Computed values

## SrMnO3 [Pm-3m, #221]
r2SCAN meta-GGA results
unit cell volume (Z = 1): 54.50 Å³

## YCrO3 [R-3c]
DFT (PBE) results
cell volume (hexagonal axes, Z = 6): 332.4 Å³

## Cd3SSe2 [Cm]
PBE+D3(BJ) results
conventional cell volume (Z = 4): 662.4 Å³

## IrAg [Cmmm]
DFT (PBEsol) results
cell volume V (4 atoms): 61.42 Å³